DFT results

crystal & symmetry & system & functional & remark & result \\
\hline
Cs2CePuSe4 & P2/m & - & r²SCAN+rVV10 & - & electron occupation of the 5p subshell per cesium atom 6.0; cesium 5p band centre (filled states only, valence band top at zero) -9.48 eV; electron occupation of the 5d subshell per cerium atom 1.7; electron occupation of the 4f subshell per cerium atom 1.2; cerium 4f band centre (filled states only, valence band top at zero) -0.22 eV; electron occupation of the 6d subshell per plutonium atom 2.0 \\
Ta$_2$Ir$_5$Co & Amm2 & +0.5% biaxial strain in the (001) plane & r²SCAN & - & V/N 14.6 A^3/atom \\
melilite-type Sr$_2$ZnGe$_2$O$_7$ & - & electrons as charge carriers & HSE06 + SOC & - & thermopower at 600 K for a doping level of 1e+18 cm⁻³ -466 μV K⁻¹; thermopower at 600 K for a doping level of 1e+19 cm⁻³ -271 μV K⁻¹; thermopower at 600 K for a doping level of 1e+20 cm⁻³ -106 μV K⁻¹ \\
AgSeH & Aem2 & - & r²SCAN+rVV10 & - & minimum H–Se interatomic distance 1.47 Å; minimum Ag–Se interatomic distance 2.52 Å \\
SrHg (110) [Pm$\bar{3}$m]/BaHfN$_2$ (001) [P4/nmm] & - & - & r²SCAN+rVV10 & this method failed a lab check: work of separation & separation work 0.580 J m⁻² \\
HgN$_2$F$_2$ & C2/m & - & r²SCAN+rVV10 & - & hull distance 73 meV/atom; atomisation energy per atom 3.36 eV/atom; ρ$_{calc}$ 5.33 g/cm³; ΔE$_f$ with SOC -0.929 eV/atom \\
K$_2$AgF$_4$ & Cmce & - & r²SCAN & - & net spin moment 0.14 Bohr magnetons per atom \\
Be$_{26}$FeSe$_{27}$ & F$\bar{4}$3m & - & r²SCAN & - & ρ$_{calc}$ 4.27 g/cm³; energy relative to the most stable decomposition products 13 meV/atom; atomisation energy per atom 4.09 eV/atom \\
C15H17NO3 & P21 & - & r²SCAN+rVV10 & - & electron occupation of the 2p subshell per carbon atom 2.8; carbon 2p band centre (filled states only, valence band top at zero) -4.78 eV; electron occupation of the 1s subshell per hydrogen atom 0.7; hydrogen 1s band centre (filled states only, valence band top at zero) -5.32 eV; electron occupation of the 2p subshell per oxygen atom 4.4; oxygen 2p band centre (filled states only, valence band top at zero) -3.75 eV \\
La3Ga8 & Immm & - & r²SCAN & - & elastic constant C$_{11}$ 142 GPa; elastic constant C$_{12}$ 45.8 GPa; elastic constant C$_{13}$ 47.2 GPa; elastic constant C$_{22}$ 100 GPa; elastic constant C$_{23}$ 45.6 GPa; elastic constant C$_{33}$ 153 GPa \\
Zn$_3$WN$_4$ & P6$_3$mc & - & HSE & - & V/N 12.3 A^3/atom \\
Fe$_2$PdS$_4$ & Cmmm & - & r²SCAN+rVV10 & - & ρ$_{calc}$ 4.74 g/cm³; energy relative to the most stable decomposition products 98 meV/atom; atomisation energy per atom 4.23 eV/atom; total density of states (TDOS) at E$_F$ 0.28 per eV per atom \\
BaSi$_2$P$_2$ & P4$_2$mc & - & r²SCAN & - & clamped-ion dielectric permittivity ε(∞) 9.70; ionic dielectric constant 6.33; n 3.12; n$_{max}$ − n$_{min}$ 0.147; optical reflectivity at photon energies below E$_g$ 0.264; electronic polarizability 20.9 Å³ per formula unit \\
C4H10DyN3O12 & No. 2 & - & r²SCAN+rVV10 shifted to the HSE06 gap & 4f levels left out & lowest photon energy with direct absorption coefficient α$_{dir}$ ≥ 1 μm⁻¹ 5.26 eV; theoretical absorption onset energy minus bandgap 0.07 eV; lowest photon energy with direct absorption coefficient α$_{dir}$ ≥ 10 μm⁻¹ 6.53 eV; linear absorption coefficient (direct transitions, 589 nm) 0.00 per μm; ideal solar cell efficiency η (thickness L = 0.5 μm, direct absorption) 0.0 % \\
NaNiIO$_6$ & P312 & - & r²SCAN & - & ordinary index of refraction n$_o$ (E ⊥ c) 2.431; refractive index n$_c$ (E ∥ c) 1.647 \\
BaPbGeO$_4$ & P2$_1$2$_1$2$_1$ & - & r²SCAN & - & hull distance 0.0 meV/atom; atomisation energy per atom 5.02 eV/atom; ρ$_{calc}$ 6.53 g/cm³; ΔE$_f$ with SOC -2.108 eV/atom \\